La2Pd6Si [Fm-3m] was studied in r²SCAN, where its average surface energy of the equilibrium crystal shape equals 1.18 J m⁻², its flatness of the equilibrium crystal habit equals 1, its elongation of the Wulff shape equals 1, its equilibrium crystal shape (ECS) sphericity Ψ equals 0.93 and its energy of formation for a particle 5 nanometres in size equals -0.703 eV atom⁻¹.
Within r²SCAN+rVV10, ScTe [P-3m1] is found to have an average surface energy of the equilibrium crystal shape of 0.73 J m⁻², an area fraction of the dominant facet family in the Wulff shape of 50 %, a flatness of the equilibrium crystal habit of 1, an elongation of the Wulff shape of 1.16, an equilibrium crystal shape (ECS) sphericity Ψ of 0.90 and an energy of formation for a particle 5 nanometres in size of -1.173 eV atom⁻¹.
Within r²SCAN, C3Ta2V [P-3m1, #164] is found to have an average surface energy of the equilibrium crystal shape of 1.539 J m⁻², an area fraction of the dominant facet family in the Wulff shape of 100 %, a flatness of the equilibrium crystal habit of 1.01, an elongation of the Wulff shape of 1, an equilibrium crystal shape (ECS) sphericity Ψ of 0.81 and an energy of formation for a particle 5 nanometres in size of -0.463 eV atom⁻¹.
chalcopyrite CuGaTe2 (face: (0 0 1)) was studied in r²SCAN+rVV10, where its average surface energy of the equilibrium crystal shape equals 0.53 J m⁻², its area fraction of the dominant facet family in the Wulff shape equals 53 %, its flatness of the equilibrium crystal habit equals 1, its elongation of the Wulff shape equals 1.11, its equilibrium crystal shape (ECS) sphericity Ψ equals 0.92 and its energy of formation for a particle 5 nanometres in size equals -0.204 eV atom⁻¹.